Within r2SCAN+rVV10, NiAl (110) on a ZrO₂ (210) (polar orthorhombic hafnia type) substrate (remark: this method failed a lab check: a work of adhesion's change between two substrates) is found to have a separation work of 1.15 J m⁻², a work of adhesion (limited to the metal's work of cohesion) of 1.15 J m⁻² and a wetting angle of 115 degrees.
P6/mmm YSi2(10-11) on Cmcm Pd3S(110) was studied in r2SCAN+rVV10, where its ideal work of separation (W_sep) equals 3.05 J m⁻², its d_min (film–substrate) equals 2.26 Å and its contact potential difference Φ(YSi₂) − Φ(Pd₃S) equals -0.86 eV.